Calculated properties

r2SCAN predicts that YBeSi in P-6m2 has a ΔHf of -0.7 eV atom⁻¹.
r2SCAN+rVV10 predicts that Ba2Cu3P in No. 25 (remark: doubtful: it includes the strain energy of another functional's geometry) has a ΔHf of -0.4 eV atom⁻¹.
SCAN+rVV10 gives KLiMgTe2 in No. 119 a ΔHf of -1.2 eV atom⁻¹.
r2SCAN gives PtGaSi2 in R-3m a ΔHf of -0.4 eV atom⁻¹.
r2SCAN gives CeNiPdP2 in No. 129 a ΔHf of -1.1 eV atom⁻¹.
r2SCAN predicts that β-Y2Si2O7 in No. 12 has a ΔHf of -3.5 eV atom⁻¹.
r2SCAN predicts that LiLa2O2(AsO4) in No. 5 has a ΔHf of -2.8 eV atom⁻¹.
r2SCAN+rVV10 predicts that LaMg2Bi2 in No. 164 has a ΔHf of -0.6 eV atom⁻¹.